crystal & space group & functional & result & observed \\
\hline
NbSrO3F & No. 36 & at 0 K, r²SCAN & largest clamped electro-optic coefficient 22.04 pm/V; clamped Pockels figure of merit n³r maximised over direction 166.1 pm/V; largest clamped electro-optic figure of merit n³r/ε with ε along the field 7.62 pm/V & - \\
TlBr & No. 187 & vdW-DF-cx & density ρ 6.71 g/cm^3; formation energy ΔEcp relative to the most competing phases 45 meV/atom & TlBr (cubic, Pm-3m): density 7.5 g/cm³ \\
alpha-CrF4 & - & r²SCAN+U+rVV10 & calculated direct gap Eg^dir 1.50 eV & - \\
Zr2Te4O11Cl2 & No. 2 & DFT-r2SCAN & clamped-ion permittivity ε∞ computed with the r2SCAN functional 4.38 & - \\
W3Pt & Pm-3n & DFT-r2SCAN & density ρ 19.77 g/cm^3; formation energy ΔEcp relative to the most competing phases 163 meV/atom; atomisation energy per atom 7.36 eV per atom; electronic density of states at the Fermi level N(EF) 0.88 per eV per atom & - \\
TcTl2F6 & No. 164 & r²SCAN+rVV10 & density ρ 7.20 g/cm^3; formation energy ΔEcp relative to the most competing phases -72 meV/atom; atomisation energy per atom 4.20 eV per atom & - \\
AlAuSc & No. 186 & PET-OMat-S (machine-learned potential) & formation energy -0.75 eV per atom & - \\
PtIrLi2 & No. 187 & r²SCAN+rVV10 & magnetic moment 0.00 μB per atom & - \\
WV2 & No. 164 & DFT-r2SCAN & maximum on-site magnetic moment 0.18 μ_B; magnetisation μ0M 0.10 T; unsigned degree of spin polarisation at EF 12 %; min(E_non-FM) − EFM 0.0 meV per magnetic atom & - \\
LiCoSe2 & P-3m1 & DFT-HSE06 & calculated E_gap 1.10 eV & - \\
NbFeMnO6 & No. 33 & r²SCAN+U & average volume per atom 11.6 Å^3/atom & - \\
VZrSi & No. 129 & DFT-r2SCAN & G 78 GPa; Young modulus 202 GPa & - \\